Simulation summary

crystal & symmetry & theory & result \\
\hline
Mg3RhAu2 & P4/mmm & DFT-r2SCAN & hull distance 15 meV atom⁻¹; cohesion energy 3.48 eV atom⁻¹; electronic density of states at the Fermi level N(E_F) 0.28 per eV per atom; unrenormalised electronic heat capacity coefficient 4.02 mJ/(mol K²); density 9.55 g/cm3; formation energy with SOC -0.586 eV atom⁻¹ \\
Al2Zn7Mg3 & R-3m, no. 166 & DFT-r2SCAN & hull distance 62 meV atom⁻¹; cohesion energy 1.95 eV atom⁻¹; electronic density of states at the Fermi level N(E_F) 0.24 per eV per atom; unrenormalised electronic heat capacity coefficient 6.8 mJ/(mol K²); density 4.94 g/cm3 \\
Cu2Pt8Mn & C2/m, no. 12 & DFT-r2SCAN & hull distance 38 meV atom⁻¹; cohesion energy 5.38 eV atom⁻¹; electronic density of states at the Fermi level N(E_F) 0.80 per eV per atom; unrenormalised electronic heat capacity coefficient 20.7 mJ/(mol K²); density 18.05 g/cm3; formation energy with SOC -0.229 eV atom⁻¹ \\
RuCoTiSc & P4mm, no. 99 & DFT-r2SCAN & hull distance 15 meV atom⁻¹; cohesion energy 5.49 eV atom⁻¹; electronic density of states at the Fermi level N(E_F) 0.31 per eV per atom; unrenormalised electronic heat capacity coefficient 2.92 mJ/(mol K²); density 7.05 g/cm3 \\
FeFr2Cl6 & Fm-3m, no. 225 & r²SCAN+U+rVV10 & hull distance 73 meV atom⁻¹; electronic density of states at the Fermi level N(E_F) 0.58 per eV per atom; unrenormalised electronic heat capacity coefficient 12.33 mJ/(mol K²); density 4.43 g/cm3; formation energy with SOC -1.492 eV atom⁻¹ \\
Zr2VPt & P4/mmm & DFT-r2SCAN & hull distance 72 meV atom⁻¹; cohesion energy 6.00 eV atom⁻¹; electronic density of states at the Fermi level N(E_F) 0.77 per eV per atom; unrenormalised electronic heat capacity coefficient 7.28 mJ/(mol K²); density 9.59 g/cm3; formation energy with SOC -0.562 eV atom⁻¹ \\
Ti2ScSr3O9 & P-3m1, no. 164 & DFT-r2SCAN & hull distance 38 meV atom⁻¹; cohesion energy 6.28 eV atom⁻¹; electronic density of states at the Fermi level N(E_F) 0.28 per eV per atom; unrenormalised electronic heat capacity coefficient 10.1 mJ/(mol K²); density 4.83 g/cm3 \\
Co4TiSi2 & P42/mnm, no. 136 & DFT-r2SCAN & hull distance 145 meV atom⁻¹; cohesion energy 5.09 eV atom⁻¹; electronic density of states at the Fermi level N(E_F) 0.72 per eV per atom; unrenormalised electronic heat capacity coefficient 11.90 mJ/(mol K²); density 6.68 g/cm3 \\
RhBa5Sb2 & Pbam, no. 55 & r²SCAN+rVV10 & hull distance 0.0 meV atom⁻¹; cohesion energy 3.76 eV atom⁻¹; electronic density of states at the Fermi level N(E_F) 0.20 per eV per atom; unrenormalised electronic heat capacity coefficient 3.68 mJ/(mol K²); density 5.58 g/cm3; formation energy with SOC -0.944 eV atom⁻¹ \\
RuTiBa2O6 & Fm-3m, no. 225 & DFT-r2SCAN & hull distance 8 meV atom⁻¹; cohesion energy 5.94 eV atom⁻¹; electronic density of states at the Fermi level N(E_F) 0.21 per eV per atom; unrenormalised electronic heat capacity coefficient 4.9 mJ/(mol K²); density 6.76 g/cm3 \\
CrBaN3 & P21/m, no. 11 & DFT-r2SCAN & hull distance 50 meV atom⁻¹; cohesion energy 4.74 eV atom⁻¹; electronic density of states at the Fermi level N(E_F) 0.11 per eV per atom; unrenormalised electronic heat capacity coefficient 1.35 mJ/(mol K²); density 5.12 g/cm3 \\
CsKHg2Sb2 & P-3m1 & r²SCAN+rVV10 & hull distance 0.0 meV atom⁻¹; cohesion energy 1.93 eV atom⁻¹; electronic density of states at the Fermi level N(E_F) 0.03 per eV per atom; unrenormalised electronic heat capacity coefficient 0.42 mJ/(mol K²); density 6.24 g/cm3; formation energy with SOC -0.494 eV atom⁻¹ \\
AcZn3K2F12 & R-3m, no. 166 & DFT-r2SCAN & hull distance 54 meV atom⁻¹; cohesion energy 4.10 eV atom⁻¹; electronic density of states at the Fermi level N(E_F) 0.43 per eV per atom; unrenormalised electronic heat capacity coefficient 18.4 mJ/(mol K²); density 4.52 g/cm3; formation energy with SOC -2.981 eV atom⁻¹ \\
Fe17Th2H3 & R-3m, no. 166 & DFT-r2SCAN & hull distance 77 meV atom⁻¹; cohesion energy 4.50 eV atom⁻¹; electronic density of states at the Fermi level N(E_F) 0.52 per eV per atom; unrenormalised electronic heat capacity coefficient 26.8 mJ/(mol K²); density 8.63 g/cm3; formation energy with SOC -0.043 eV atom⁻¹ \\
Rh4NiY5 & P4/mmm, no. 123 & DFT-r2SCAN & hull distance 14 meV atom⁻¹; cohesion energy 5.46 eV atom⁻¹; electronic density of states at the Fermi level N(E_F) 0.49 per eV per atom; unrenormalised electronic heat capacity coefficient 11.6 mJ/(mol K²); density 7.68 g/cm3 \\
Ni20Nb3B6 & Fm-3m, no. 225 & DFT-r2SCAN & hull distance 0.0 meV atom⁻¹; cohesion energy 5.51 eV atom⁻¹; electronic density of states at the Fermi level N(E_F) 0.67 per eV per atom; unrenormalised electronic heat capacity coefficient 45.8 mJ/(mol K²); density 8.70 g/cm3 \\
Ba2InAl & Imm2 & DFT-r2SCAN & hull distance 69 meV atom⁻¹; cohesion energy 2.88 eV atom⁻¹; electronic density of states at the Fermi level N(E_F) 0.66 per eV per atom; unrenormalised electronic heat capacity coefficient 6.24 mJ/(mol K²); density 4.87 g/cm3 \\
Au12CrMg3 & P4/mmm, no. 123 & DFT-r2SCAN & hull distance 27 meV atom⁻¹; cohesion energy 3.41 eV atom⁻¹; electronic density of states at the Fermi level N(E_F) 0.31 per eV per atom; unrenormalised electronic heat capacity coefficient 11.8 mJ/(mol K²); density 14.98 g/cm3; formation energy with SOC -0.314 eV atom⁻¹ \\
LaRuIn2 & Cmcm & DFT-r2SCAN & hull distance 0.0 meV atom⁻¹; cohesion energy 4.28 eV atom⁻¹; electronic density of states at the Fermi level N(E_F) 0.40 per eV per atom; unrenormalised electronic heat capacity coefficient 3.80 mJ/(mol K²); density 8.39 g/cm3 \\
AlInBa & Pnma, no. 62 & DFT-r2SCAN & hull distance 13 meV atom⁻¹; cohesion energy 3.14 eV atom⁻¹; electronic density of states at the Fermi level N(E_F) 0.14 per eV per atom; unrenormalised electronic heat capacity coefficient 1.02 mJ/(mol K²); density 5.17 g/cm3 \\
SrRhCuIn & R3m & DFT-r2SCAN & hull distance 67 meV atom⁻¹; cohesion energy 3.72 eV atom⁻¹; electronic density of states at the Fermi level N(E_F) 0.54 per eV per atom; unrenormalised electronic heat capacity coefficient 5.08 mJ/(mol K²); density 6.52 g/cm3 \\
RhTiGe & Ima2, no. 46 & DFT-r2SCAN & hull distance 0.0 meV atom⁻¹; cohesion energy 5.50 eV atom⁻¹; electronic density of states at the Fermi level N(E_F) 0.66 per eV per atom; unrenormalised electronic heat capacity coefficient 4.65 mJ/(mol K²); density 8.28 g/cm3 \\
Au6TiSc & Pmm2, no. 25 & DFT-r2SCAN & hull distance 27 meV atom⁻¹; cohesion energy 4.18 eV atom⁻¹; electronic density of states at the Fermi level N(E_F) 0.34 per eV per atom; unrenormalised electronic heat capacity coefficient 6.40 mJ/(mol K²); density 15.19 g/cm3; formation energy with SOC -0.544 eV atom⁻¹ \\
Ba3Au2Al9 & Immm & DFT-r2SCAN & hull distance 104 meV atom⁻¹; cohesion energy 3.57 eV atom⁻¹; electronic density of states at the Fermi level N(E_F) 0.27 per eV per atom; unrenormalised electronic heat capacity coefficient 9.0 mJ/(mol K²); density 5.11 g/cm3; formation energy with SOC -0.350 eV atom⁻¹ \\